First-principles data

## churchite-type YPO4·2H2O, positive charge carriers (holes)
HSE06 + spin-orbit coupling results
remark: The holes are so heavy that they may hop rather than move in bands, which the calculation assumes
S at carrier concentration 1e+18 cm⁻³ and T = 900 K: 888 μV/K
S at carrier concentration 1e+19 cm⁻³ and T = 900 K: 690 μV/K
S at carrier concentration 1e+20 cm⁻³ and T = 900 K: 492 μV/K
S at carrier concentration 1e+21 cm⁻³ and T = 900 K: 294 μV/K

## BaAuIn (No. 187)
r²SCAN results
mean atomic volume: 31.2 A^3/atom

## zirconium disulfide (No. 227)
r²SCAN results
one-dimensional r.m.s. amplitude of vibration of zirconium atoms at 298 K: 0.101 angstrom
one-dimensional r.m.s. amplitude of vibration of sulfur atoms at 298 K: 0.094 angstrom

## Sc7Ga2Te2 (No. 12)
GGA-PBEsol results
net spin moment: 0.00 μB/atom

## RuMo2Se4 (P1)
r2SCAN + spin-orbit coupling results
spin-orbit-induced spin splitting in the valence band: 49 meV
spin-splitting energy ΔE (CB): 12 meV
conduction-band spin-splitting coefficient α: 0.16 eV Å

## amorphous HfAlZrOx (Hf:Al:Zr = 57:36:7)
r2SCAN+rVV10 results
remark: a learned potential made the glass; this method failed its lab check; its conductivities tend to be low
AF thermal conductivity at 600 K: 1.06 W/(m·K)

## Cs2ZnPo2 (No. 72)
r2SCAN+rVV10 results
a-axis hole effective mass: 0.88 m₀
hole mass parallel to the c-axis: 1.1 m₀
hole effective mass along [010]: 16 m₀

## Zr6Co2Rh (No. 71)
r²SCAN results
L*: 80
CIE a*: 1
b*: 2
colour coordinate C* (CIELAB): 2

## La12InSn3 (No. 123)
r²SCAN results
magnetic moment at the In site: -0.04 Bohr magnetons

## Y2PtSi3 (No. 69)
r²SCAN results
real dielectric function ε1(633 nm): 10
imaginary part of the relative permittivity at 633 nm: 20

## K2AuAsS4 (No. 11)
r2SCAN and r2SCAN+rVV10 results
highest longitudinal-optic (LO) polar mode frequency: 469 1/cm

## Pb3SnTe4 (No. 123)
r²SCAN results
formation energy per atom: -0.45 eV/atom

## AgCu2NbSe4 (No. 111), strontium at the silver position
r2SCAN+rVV10 with HSE06 band edges results
E_ZPL (hole capture, initial charge 0): 1.60 eV
reorganization energy for hole capture by the q = 0 defect: 0.11 eV
average phonon energy for hole capture in charge state 0: 22 meV
lower limit on the Huang–Rhys factor for hole capture by a center of charge 0: 5.1
classical barrier for nonradiative hole capture in charge state 0: 4.88 eV
Eem (radiative h⁺ capture, initial charge 0): 1.48 eV

## MnPd5Si (P4/mmm)
r²SCAN results
formation energy per atom: -0.54 eV/atom

## Heusler Ni2NbSn
r²SCAN results
elastic modulus c11: 215 GPa
elastic modulus c12: 177 GPa
elastic modulus c44: 83.7 GPa

## CCl3F3Si (No. 12)
r2SCAN+D3(BJ) results
remark: doubtful
hole conductivity effective mass (directional harmonic mean): 2.684 m₀

## LaSe on β-Ga2O3(-201)
r²SCAN results
γ_int: -2.53 J m⁻²

## NiRuAs4 (No. 10)
r²SCAN results
modulus of rigidity: 73.7 GPa
tensile modulus: 187 GPa
lateral contraction ratio ν: 0.27
crystal density: 7.64 g/cm^3
bulk modulus (K): 127 GPa
A^U: 2.8

## CuPdAsO6 (No. 163)
r²SCAN results
Cu 3d partial density of states at the Fermi level per eV per Cu atom: 0.69
Pd 4d partial density of states at the Fermi level per eV per Pd atom: 0.29
As 4s partial density of states at the Fermi level per eV per As atom: 0.006
As 4p partial density of states at the Fermi level per eV per As atom: 0.016
O 2p partial density of states at the Fermi level per eV per O atom: 0.27

## MoCuAl2 (No. 65)
r²SCAN results
electric field gradient Vzz at Mo: -11.0 ×10²¹ V/m²
asymmetry parameter η of the Mo EFG tensor: 0.17
Mo quadrupolar coupling magnitude: 5.83 MHz
highest NQR transition frequency for Mo: 1.74 MHz
electric field gradient Vzz at Cu: -4.83 ×10²¹ V/m²
asymmetry parameter η of the Cu EFG tensor: 0.00

## tungsten(110) (Im-3m)/monoclinic aluminum niobate (001) interface
r2SCAN+rVV10 with HSE06 band edges results
remark: this method failed a lab check: a barrier's change between two metals on one substrate
φBn: 0.789 eV
φBp: 4.33 eV

## Cd2Co3O8 (C2/m)
r²SCAN results
remark: the magnetic order is undecided
net spin moment: 0.00 μB/atom

## C5H4CuN2O4 (No. 14)
r2SCAN+rVV10 results
average QTAIM charge of Cu: 1.25 e
average QTAIM charge of C: 1.07 e
average QTAIM charge of O: -1.22 e
average QTAIM charge of N: -1.33 e
average QTAIM charge of H: 0.23 e

## monoclinic zirconia, silicon–chlorine complex (Si_Zr–Cl_O)
HSE results
remark: Cl_O–Si_Zr(+5) can rearrange into a lower defect; Cl_O–Si_Zr(+5) may not be converged; the host may rearrange around Cl_O–Si_Zr(+3); the host may rearrange around Cl_O–Si_Zr(+5)
Ec − ε(3+/5+): 4.96 eV

## POCl2F (No. 14)
r2SCAN+rVV10 results
3p-projected electron count per P site in the occupied bands: 1.3
phosphorus 3p band centre (filled states only, valence band top at zero): -4.64 eV
2p-projected electron count per O site in the occupied bands: 4.9
oxygen 2p band centre (filled states only, valence band top at zero): -1.38 eV
3p-projected electron count per Cl site in the occupied bands: 5.2
chlorine 3p band centre (filled states only, valence band top at zero): -1.82 eV

## Sr4PdPt3 (No. 25)
r²SCAN results
electric field gradient Vzz at Pd: 7.47 ×10²¹ V/m²
asymmetry parameter η of the Pd EFG tensor: 0.39
Pd quadrupolar coupling magnitude: 119 MHz
highest NQR transition frequency for Pd: 34.8 MHz

## tetragonal tin dioxide (100) on tetragonal gold(I) iodide (001)
r2SCAN+rVV10 results
work of separation per unit area: 0.21 J m⁻²
shortest nearest-neighbour distance across the interface: 3.01 angstrom
interface dipole Δ: 0.66 eV

## amorphous W–Al–Ir–N (41 at.% W, 13 at.% Al, 13 at.% Ir and 33 at.% N)
r²SCAN results
remark: a learned potential made the glass; this method failed its lab check
sum of electronic and vibrational thermal conductivities at 300 K: 2.65 W/(m·K)
electron thermal conductivity at 300 K: 2.19 W/(m·K)
phonon thermal conductivity at 300 K: 0.46 W/(m·K)

## hexagonal tungsten bronze iron(III) fluoride
r2SCAN+U shifted to the HSE06 gap results
refractive index in the long-wavelength limit: 1.51
high-frequency dielectric constant: 2.28
n at 589 nm: 1.53
optical birefringence (λ → ∞): 0.015
Δn(589 nm): 0.017
Abbe number: 31
experiment: FeF3 (rhombohedral, R-3c): refractive index 1.54 (single crystal, at 525 nm)

## CaIn5S8 (No. 216)
r2SCAN+rVV10 results
remark: metallic, and in good metals electrons carry most of the heat
B/G ratio: 6.53
longitudinal speed of sound: 4.22 km s⁻¹
transverse speed of sound: 1.50 km s⁻¹
average sound velocity: 1.71 km s⁻¹
Debye temperature (ΘD): 176 K
κph,min: 0.48 W/(m·K)

## arsenic triselenide (No. 2), vacancy on the arsenic sublattice, most favourable growth environment for this defect, position 2i, (x, y, z) = (0.06, 0.13, 0.16)
r2SCAN+rVV10 with HSE06 band edges results
remark: further charges may be stable; From another starting structure this defect rearranged the whole cell, so a lower form exists, its energies are upper limits, and its levels may be wrong
formation energy at the VBM for charge state +1: 0.66 eV
formation energy at the VBM for charge state 0: 1.16 eV
formation energy at the VBM for charge state -1: 1.75 eV
formation energy at the VBM for charge state -2: 3.63 eV
formation energy at the VBM for charge state -3: 5.13 eV

## KAgTe (P4/nmm)
BEEF-vdW results
lowest optical phonon frequency at Γ (imaginary shown as negative): 22.85 1/cm